First-principles data

| crystal | symmetry | system | theory | remark | result |
|---|---|---|---|---|---|
| Ti3VC4 | R-3m | dilute Cu solute | r2SCAN | - | heat of solution of Cu 2.46 eV; heat of solution of Cu at saturation 2.46 eV; change of volume by one atom of Cu 9.7 Å³; excess of the heat at saturation over that from the element 0.00 eV |
| tetragonal Rh$_{2}$FeHf$_{3}$ | P4/mmm | - | HSE06 | - | density of states within about 0.2 eV of the Fermi level 0.448 states/eV per atom; spin polarisation near the Fermi level 33.86 %; largest spin moment on one atom 1.992 μB |
| cubic PbMgBa$_{6}$O$_{2}$ | Fm$\bar{3}$m | +2% biaxial strain parallel to (001), zero out-of-plane strain | MS0 | - | density of states within about 0.2 eV of the Fermi level 0.896 states/eV per atom |
| Zn3SeS2 | Cc | - | r2SCAN | signs depend on the cell's orientation | electrons' part of the Pockels coefficient (r33) 1.85 pm/V; electrons' part of the Pockels coefficient (r11) -1.30 pm/V; electrons' part of the Pockels coefficient (r62) 1.30 pm/V; electrons' part of the Pockels coefficient (r21) 1.30 pm/V; electrons' part of the Pockels coefficient (r42) -0.93 pm/V; electrons' part of the Pockels coefficient (r51) -0.92 pm/V |
| monoclinic Ga$_{3}$Ca$_{2}$Ge | Cm | - | PBEsol | - | phonon-limited resistivity at 300 K 49.1 μΩ cm |
| rutile SnO2 | P42/mnm | +3% biaxial strain in the (100) plane, other dimensions held | HSE06 | - | mean distance to the nearest neighbour 2.101 Å; shortest distance from O to its first shell of neighbours 2.101 Å; longest distance from O to its first shell of neighbours 2.102 Å |
| monoclinic RbHB$_{2}$P$_{2}$O$_{9}$ | P2$_{1}$/c | - | r2SCAN | - | rms displacement along one axis at 298 K (Rb) 0.161 Å; rms displacement along one axis at 298 K (H) 0.155 Å; rms displacement along one axis at 298 K (B) 0.088 Å; rms displacement along one axis at 298 K (P) 0.084 Å; rms displacement along one axis at 298 K (O) 0.107 Å |
| tetragonal CuAgCa | P4/nmm | at the lattice parameters of CaMgCu | r2SCAN | - | phonon-limited resistivity at 300 K 10.9 μΩ cm |
| ilmenite-type ZnGeO$_{3}$ | - | Ge$_\text{i}$ | DD-RSH-CAM | further charges may be stable | transition level above valence band (+4/+2) 4.28 eV; transition level below conduction band (+4/+2) 1.55 eV; transition level above valence band (+2/0) 5.30 eV; transition level below conduction band (+2/0) 0.53 eV |
| CdTe | - | As$_\text{Te}$–P$_\text{Te}$ complex | HSE06 | the host may rearrange around As_Te(+1); the host may rearrange around P_Te(+1) | binding energy (positive if they attract) (Fermi level at the valence band's top) 0.88 eV |
| NbCuAl | P63/mmc | - | PBEsol | - | lowest optical phonon at the zone centre (negative if imaginary) 53.81 cm⁻¹ |
| tetragonal Bi$_{3}$Tl$_{4}$Sb | I4/mmm | - | HSE06 | - | bulk modulus 34 GPa |